Computed values

Task: estimate the r2SCAN+rVV10 result for Sb2Se (space group P-3m1).
Answer: cell volume V (Z = 3) 261.6 Å³

Q: What does r2SCAN+U give for CuMgFeO3 (space group Cm)?
A: The unit cell volume (Z = 6) is 388.4 Å³ and the volume per atom is 10.79 Å³.

Task: estimate the r2SCAN result for Al4SnO8 (space group P-1).
Answer: cell volume V (52 atoms) 541.8 Å³

Q: What does MACE-MPA-0 (machine-learned potential) give for KCo2Ga9 (space group P6/mmm)?
A: The unit cell volume is 216.4 Å³ and the number of atoms in the cell is 12.

Q: What does PBEsol give for WHf3S4Se4 (space group Cc)?
A: The unit cell volume (Z = 4) is 1047 Å³.

Task: estimate the r2SCAN result for HfZr2CN2 (space group P3m1).
Answer: unit cell volume (Z = 1) 73.30 Å³

Task: estimate the HSEsol result for HfRh3 (space group Pm-3m).
Answer: unit-cell volume (Z = 1) 58.04 Å³ and volume per atom 14.51 Å³

Task: estimate the LDA result for rock-salt RbF (space group Fm-3m).
Answer: conventional cell volume (Z = 4) 163.4 Å³ and volume per atom 20.43 Å³

Task: estimate the PBE result for Zr3Cr3Si5Sn (space group Immm).
Answer: cell volume (Z = 4) 752.2 Å³

Q: What does PET-OMat-S (machine-learned potential) give for TaRu5CoAl5 (space group I-4m2)?
A: The cell volume V (24 atoms) is 329.0 Å³.

Task: estimate the PBE result for CuGaI4 (space group I-4).
Answer: cell volume (Z = 2) 502.5 Å³ and volume per atom 41.88 Å³

Task: estimate the vdW-DF3-opt2 result for GaPO4 (space group I-4).
Answer: unit cell volume (12 atoms) 172.3 Å³

Q: What does LDA give for anatase-type ZrO2 (space group I41/amd)?
A: The cell volume is 166.6 Å³ and the number of atoms in the cell is 12.

Q: What does revTPSS give for CrB-type HfPt?
A: The conventional cell volume (8 atoms) is 146.2 Å³.

Task: estimate the AM05 result for ReAl5 (space group Amm2).
Answer: cell volume V (Z = 2) 177.0 Å³ and volume per atom 14.75 Å³

Task: estimate the r2SCAN result for Y2Co2In (space group Immm).
Answer: conventional cell volume (10 atoms) 206.2 Å³

Q: What does r2SCAN give for 10H-ZnS (space group P63mc)?
A: The conventional cell volume is 391.4 Å³ and the number of atoms in the cell is 20.

Q: What does r2SCAN give for cubic perovskite KTaO3?
A: The cell volume V is 63.53 Å³ and the number of formula units Z is 1.

Task: estimate the BLYP result for K2NaOI (space group P4/mmm).
Answer: volume of the conventional unit cell 148.2 Å³, number of atoms in the cell 5 and volume per atom 29.64 Å³

Q: What does r2SCAN+rVV10 give for Ni2Cr2Se5 (space group C2/m)?
A: The unit-cell volume is 2606 Å³ and the number of formula units Z is 16.

Task: estimate the r2SCAN+rVV10 result for Si2O3S (space group Ima2).
Answer: volume of the unit cell 418.1 Å³ and number of atoms in the cell 24

Task: estimate the PBE result for Ni3SiC (space group Cmcm).
Answer: unit cell volume (20 atoms) 203.4 Å³

Task: estimate the r2SCAN result for Be2SiON2 (space group I-4m2).
Answer: unit cell volume 93.96 Å³ and number of atoms in the cell 12

Task: estimate the r2SCAN result for Zr3Nb2TiN6 (space group P3m1).
Answer: unit-cell volume 133.8 Å³ and number of formula units Z 1